Simulation summary

r²SCAN run on Al3CdLi4 in P-4m2, no. 115 finished: reflectivity (450 nm) = 61 %, reflectivity (550 nm) = 53 %, reflectivity (633 nm) = 50 %, reflectivity (650 nm) = 48 %
PET-OMat-S (machine-learned potential) run on ZnSiAs2 in R3m, no. 160, P = 6 GPa finished: min. optical phonon freq. at Γ (imag. as negative) = 47.40 cm^-1